formula, symmetry, system, theory, result
MnCrTiO6, P42nm, -, r2SCAN+U, average atomic basin volume of manganese from Bader analysis 6.7 Å³; average atomic basin volume of chromium from Bader analysis 6.8 Å³; average atomic basin volume of titanium from Bader analysis 6.7 Å³; average atomic basin volume of oxygen from Bader analysis 11.3 Å³
NpInNa2Cl6, R3, -, r2SCAN+rVV10, site-projected magnetic moment of Np 3.69 Bohr magnetons
Sn3MoTa6Hf2, Cccm, (031) surface, DFT (r2SCAN), work function Φ 3.88 eV
LaYO3, Ibca, "(011) surface, ending in O over Y, from the bulk band edges", DFT (r2SCAN), surface ionisation energy 4.76 eV